Calculated properties

## WPt₃ (space group Pmmn, No. 59)
r2SCAN meta-GGA results
energy above hull: 15 meV/atom
cohesive energy: 6.54 eV/atom
states at Fermi level: 0.60 per eV per atom
unenhanced Sommerfeld coefficient: 5.64 mJ/(mol K²)
density: 20.98 g/cm³
formation energy with spin-orbit coupling: -0.262 eV/atom

## SrMnSbO6 (space group P312)
r2SCAN+U results
vibrational entropy (50 K): 17.1 J/(mol K)
vibrational entropy (100 K): 54.0 J/(mol K)
vibrational entropy (200 K): 126.0 J/(mol K)
vibrational entropy (298 K): 188.1 J/(mol K)
vibrational entropy (600 K): 324.0 J/(mol K)
vibrational entropy (1000 K): 433.8 J/(mol K)

## TbPt₂Ge₂ (space group P4/nmm, No. 129)
r2SCAN meta-GGA results
remark: 4f levels left out
energy above hull: 16 meV/atom
states at Fermi level: 0.50 per eV per atom
unenhanced Sommerfeld coefficient: 5.85 mJ/(mol K²)
density: 12.52 g/cm³
formation energy with spin-orbit coupling: -0.925 eV/atom

## PtTi₆N₄ (space group Cmcm, No. 63)
r2SCAN meta-GGA results
energy above hull: 23 meV/atom
cohesive energy: 6.47 eV/atom
states at Fermi level: 0.45 per eV per atom
unenhanced Sommerfeld coefficient: 11.8 mJ/(mol K²)
density: 7.13 g/cm³
formation energy with spin-orbit coupling: -1.659 eV/atom

## RhS₂O₆F₂ (space group P1̄, No. 2)
r2SCAN+rVV10 results
vibrational entropy (50 K): 28 J/(mol K)
vibrational entropy (100 K): 73 J/(mol K)
vibrational entropy (200 K): 152 J/(mol K)
vibrational entropy (298 K): 217 J/(mol K)
vibrational entropy (600 K): 363 J/(mol K)
vibrational entropy (1000 K): 490 J/(mol K)

## Pt4AuZn10 (space group R-3m)
r2SCAN meta-GGA results
energy above hull: 97 meV/atom
cohesive energy: 3.08 eV/atom
states at Fermi level: 0.27 per eV per atom
unenhanced Sommerfeld coefficient: 9.6 mJ/(mol K²)
density: 10.42 g/cm³
formation energy with spin-orbit coupling: -0.339 eV/atom

## CaPd2SiP (space group I4mm)
PBEsol+DMFT results
electronic heat capacity coefficient γ: 4.495 mJ/(mol K²)

## MoW₂C (space group Cmcm, No. 63)
PBEsol+DMFT results
electronic heat capacity coefficient γ: 5.384 mJ/(mol K²)